DFT results

When Pd₅Ag₃Sn₂ [#87] is calculated with DFT (r2SCAN), the net magnetic moment per formula unit is 0.00 μB.
When Cu₂Mg₇S₈ [#164] is calculated with DFT (PBEsol), the net magnetic moment per formula unit is 0.00 μB.
We ran DFT (r2SCAN) on CaMgAl₄ [#216] and found that its net magnetic moment per formula unit is 0.00 μB.
We ran r2SCAN+rVV10 on CsDyZnSe₃ [#63] (remark: 4f moments left out) and found that its net magnetic moment per formula unit is 0.00 μB.